Computed values

Ba2IrPtAl4 (Amm2, #38) by r2SCAN -> unscreened plasma energy of free electrons 3.54 eV, least unscreened plasma energy over polarisations 2.24 eV, lowest plasmon 11.85 eV, plasmonic quality −ε1/ε2 at 633 nm 0.30, sunlight absorbed by an opaque piece 45 %, daylight through a 10 nm film 45 %
Ag3Ga (Pmmn, #59) by r2SCAN -> unscreened plasma energy of free electrons 7.67 eV, least unscreened plasma energy over polarisations 7.24 eV, plasmonic quality −ε1/ε2 at 633 nm 1.7, sunlight absorbed by an opaque piece 21 %, daylight through a 10 nm film 37 %, width of hyperbolic range 0.00 eV
LaMg11Ni (C2/m, #12) by r2SCAN -> unscreened plasma energy of free electrons 3.75 eV, least unscreened plasma energy over polarisations 3.30 eV, lowest plasmon 11.25 eV, plasmonic quality −ε1/ε2 at 633 nm 0.93, sunlight absorbed by an opaque piece 27 %, daylight through a 10 nm film 23 %
SrYAu2Ga2 (P-3m1) by r2SCAN -> unscreened plasma energy of free electrons 4.15 eV, least unscreened plasma energy over polarisations 3.31 eV, lowest plasmon 12.28 eV, plasmonic quality −ε1/ε2 at 633 nm 0.35, sunlight absorbed by an opaque piece 47 %, daylight through a 10 nm film 35 %
CaAgAl4 (Cmcm) by r2SCAN -> unscreened plasma energy of free electrons 4.48 eV, least unscreened plasma energy over polarisations 3.36 eV, lowest plasmon 13.49 eV, plasmonic quality −ε1/ε2 at 633 nm 0.27, sunlight absorbed by an opaque piece 32 %, daylight through a 10 nm film 14 %
Sc3Ru2RhSn3 (P-62m) by r2SCAN -> unscreened plasma energy of free electrons 3.21 eV, least unscreened plasma energy over polarisations 2.78 eV, lowest plasmon 15.98 eV, sunlight absorbed by an opaque piece 50 %, daylight through a 10 nm film 24 %, width of hyperbolic range 0.00 eV
Pd6Ag5Sn (P2/m, #10) by r2SCAN -> unscreened plasma energy of free electrons 5.09 eV, least unscreened plasma energy over polarisations 4.70 eV, plasmonic quality −ε1/ε2 at 633 nm 0.53, sunlight absorbed by an opaque piece 35 %, daylight through a 10 nm film 30 %, width of hyperbolic range 0.00 eV
Ti4SnC2As (P-6m2, #187) by r2SCAN -> unscreened plasma energy of free electrons 3.14 eV, least unscreened plasma energy over polarisations 1.55 eV, lowest plasmon 19.71 eV, sunlight absorbed by an opaque piece 47 %, daylight through a 10 nm film 28 %, width of hyperbolic range 0.00 eV
NiAs-type PtSn (P63/mmc) by r2SCAN -> unscreened plasma energy of free electrons 7.44 eV, least unscreened plasma energy over polarisations 5.89 eV, lowest plasmon 15.00 eV, plasmonic quality −ε1/ε2 at 633 nm 0.71, sunlight absorbed by an opaque piece 34 %
TiTa2Nb3 (C2/m, #12) by r2SCAN -> unscreened plasma energy of free electrons 4.92 eV, least unscreened plasma energy over polarisations 4.64 eV, lowest plasmon 13.72 eV, plasmonic quality −ε1/ε2 at 633 nm 0.46, sunlight absorbed by an opaque piece 31 %, daylight through a 10 nm film 32 %
ScSe (P63/mmc, #194) by r2SCAN -> unscreened plasma energy of free electrons 1.84 eV, least unscreened plasma energy over polarisations 1.64 eV, lowest plasmon 1.82 eV, interband onset 0.32 eV, width of clear window above plasmon 0.00 eV, sunlight absorbed by an opaque piece 57 %
Mg5Pd4Ag (P4/mmm, #123) by r2SCAN -> unscreened plasma energy of free electrons 6.82 eV, least unscreened plasma energy over polarisations 6.37 eV, lowest plasmon 13.89 eV, plasmonic quality −ε1/ε2 at 633 nm 2.1, sunlight absorbed by an opaque piece 21 %, daylight through a 10 nm film 47 %
Ta4RuRh5 (P-1, #2) by r2SCAN -> unscreened plasma energy of free electrons 3.16 eV, least unscreened plasma energy over polarisations 2.77 eV, lowest plasmon 23.99 eV, sunlight absorbed by an opaque piece 41 %, daylight through a 10 nm film 14 %, width of hyperbolic range 0.00 eV
Sc2TiRh5B2 (P4/mbm, #127) by r2SCAN -> unscreened plasma energy of free electrons 3.40 eV, least unscreened plasma energy over polarisations 1.29 eV, lowest plasmon 13.80 eV, sunlight absorbed by an opaque piece 47 %, daylight through a 10 nm film 26 %, width of hyperbolic range 0.00 eV
Mo2Rh5Pt5 (C2/m, #12) by r2SCAN -> unscreened plasma energy of free electrons 3.42 eV, least unscreened plasma energy over polarisations 3.24 eV, plasmonic quality −ε1/ε2 at 633 nm 0.43, sunlight absorbed by an opaque piece 25 %, daylight through a 10 nm film 7 %, width of hyperbolic range 0.00 eV
BaSrGa2 (P4/mmm) by r2SCAN -> unscreened plasma energy of free electrons 4.61 eV, least unscreened plasma energy over polarisations 3.23 eV, lowest plasmon 3.89 eV, width of clear window above plasmon 0.00 eV, plasmonic quality −ε1/ε2 at 633 nm 0.39, sunlight absorbed by an opaque piece 37 %
L12 MnZn3 by r2SCAN -> unscreened plasma energy of free electrons 4.49 eV, lowest plasmon 13.87 eV, plasmonic quality −ε1/ε2 at 633 nm 0.08, sunlight absorbed by an opaque piece 38 %, daylight through a 10 nm film 16 %, mean interband ε2 from 800 to 2500 nm 34
Zr2Fe3Si (P63/mmc, #194) by r2SCAN -> unscreened plasma energy of free electrons 2.83 eV, least unscreened plasma energy over polarisations 2.41 eV, lowest plasmon 18.26 eV, plasmonic quality −ε1/ε2 at 633 nm 0.01, sunlight absorbed by an opaque piece 41 %, daylight through a 10 nm film 18 %
BaPtAl (Pnma, #62) by r2SCAN -> unscreened plasma energy of free electrons 2.95 eV, least unscreened plasma energy over polarisations 2.39 eV, lowest plasmon 9.86 eV, plasmonic quality −ε1/ε2 at 633 nm 0.40, sunlight absorbed by an opaque piece 41 %, daylight through a 10 nm film 34 %
La2MgAl2 (P4/mbm, #127) by r2SCAN -> unscreened plasma energy of free electrons 2.68 eV, least unscreened plasma energy over polarisations 2.16 eV, lowest plasmon 11.79 eV, plasmonic quality −ε1/ε2 at 633 nm 0.14, sunlight absorbed by an opaque piece 41 %, daylight through a 10 nm film 24 %
MgAg6Zn12 (R-3m, #166) by r2SCAN -> unscreened plasma energy of free electrons 6.07 eV, least unscreened plasma energy over polarisations 5.33 eV, lowest plasmon 10.55 eV, plasmonic quality −ε1/ε2 at 633 nm 0.41, sunlight absorbed by an opaque piece 27 %, daylight through a 10 nm film 12 %
Sc4GaTe2Se (P2/m, #10) by r2SCAN -> unscreened plasma energy of free electrons 3.11 eV, least unscreened plasma energy over polarisations 2.72 eV, lowest plasmon 16.63 eV, sunlight absorbed by an opaque piece 58 %, daylight through a 10 nm film 45 %, width of hyperbolic range 0.00 eV
Zr2FeCo (Fm-3m, #225) by r2SCAN -> unscreened plasma energy of free electrons 4.85 eV, lowest plasmon 16.60 eV, sunlight absorbed by an opaque piece 46 %, daylight through a 10 nm film 20 %, mean interband ε2 from 800 to 2500 nm 16
BaSrPtGa (R3m) by r2SCAN+rVV10 -> unscreened plasma energy of free electrons 3.28 eV, least unscreened plasma energy over polarisations 2.35 eV, lowest plasmon 6.47 eV, plasmonic quality −ε1/ε2 at 633 nm 0.77, sunlight absorbed by an opaque piece 43 %, daylight through a 10 nm film 48 %